{"compound": "MnFeAs2O6", "space_group": "Cm, No. 8", "method": "PBEsol+U", "remark": "another spin order may be lower", "magnetic moment [μB per formula unit]": 9.02}
{"compound": "TiSn2O4", "space_group": "P2_1/c, No. 14", "method": "r²SCAN+rVV10", "magnetic moment [μB per formula unit]": 0.00}
{"compound": "PdFe4Co4Ni", "space_group": "P4mm, No. 99", "method": "DFT-PBEsol", "remark": "another spin order may be lower", "magnetic moment [μB per formula unit]": 18.71}
{"compound": "Sc2GeO5", "space_group": "Pnnm, No. 58", "method": "DFT-HSE06", "magnetic moment [μB per formula unit]": 0.00}
{"compound": "Ba2CuMgCr2F14", "space_group": "C2/c", "method": "r²SCAN+U", "magnetic moment [μB per formula unit]": 5.0}
{"compound": "SrCoMoN3", "space_group": "P-1, No. 2", "method": "DFT-r2SCAN", "magnetic moment [μB per formula unit]": 0.00}
{"compound": "L12 Pt3Fe", "space_group": "Pm-3m", "method": "LAK", "remark": "not the ground state", "magnetic moment [μB per formula unit]": 5.06}
{"compound": "NiCu3TlAs10", "space_group": "R3m, No. 160", "method": "DFT-PBE", "magnetic moment [μB per formula unit]": 0.00}
{"compound": "Fe2RuGa", "space_group": "P4/mmm", "method": "DFT-r2SCAN", "magnetic moment [μB per formula unit]": 6.53}
{"compound": "TiNb2", "space_group": "Fmmm, No. 69", "method": "DFT-r2SCAN", "magnetic moment [μB per formula unit]": 0.00}
{"compound": "Rb2Li3Mn3O8", "space_group": "F222, No. 22", "method": "r²SCAN+U", "remark": "the magnetic order is undecided", "magnetic moment [μB per formula unit]": 2.00}
{"compound": "Al2Ge2O7", "space_group": "P2_1/c, No. 14", "method": "DFT-r2SCAN", "magnetic moment [μB per formula unit]": 0.00}
{"compound": "Rb2V2O5", "space_group": "C2/m, No. 12", "method": "r²SCAN+rVV10", "magnetic moment [μB per formula unit]": 0.00}
{"compound": "AgMnS2", "space_group": "R3m, No. 160", "method": "DFT-HSE06", "remark": "doubtful: the result may owe much to the strain of another method's geometry; another spin order may be lower", "magnetic moment [μB per formula unit]": 2.0}
{"compound": "RbLi2Bi3Se6", "space_group": "C2/m, No. 12", "method": "r²SCAN+rVV10", "magnetic moment [μB per formula unit]": 0.00}
{"compound": "Hf3PtN", "space_group": "Cmcm, No. 63", "method": "DFT-r2SCAN", "magnetic moment [μB per formula unit]": 0.00}
{"compound": "ZrTi3Si8", "space_group": "Pmm2, No. 25", "method": "DFT-r2SCAN", "magnetic moment [μB per formula unit]": 0.00}
{"compound": "Ag2SeO4", "space_group": "Fd-3m, No. 227", "method": "DFT-r2SCAN", "magnetic moment [μB per formula unit]": 0.00}
{"compound": "β-Li3Sb", "method": "DFT-PBE", "magnetic moment [μB per formula unit]": 0.00}
{"compound": "MoReS2Se2", "space_group": "P3m1", "method": "WC", "magnetic moment [μB per formula unit]": 0.17}
{"compound": "Na2AuO2", "space_group": "I4/mmm", "method": "DFT-r2SCAN", "magnetic moment [μB per formula unit]": 0.97}
{"compound": "Pt3In", "space_group": "I4/mmm", "method": "DFT-r2SCAN", "magnetic moment [μB per formula unit]": 0.00}
{"compound": "CoB", "space_group": "Pnma", "method": "DFT-PBE", "magnetic moment [μB per formula unit]": 0.00}
{"compound": "LaLuMg2", "space_group": "Fm-3m, No. 225", "method": "DFT-r2SCAN", "magnetic moment [μB per formula unit]": 0.00}